Zn2SnCdTe4 (C2/m) by HSE06 → unit-cell volume (16 atoms) 424.2 Å³, volume per atom 26.51 Å³
ordered K0.5Na0.5F (P4/mmm) by PET-MAD-S 1.6 (machine-learned potential) → cell volume (4 atoms) 64.71 Å³, volume per atom 16.18 Å³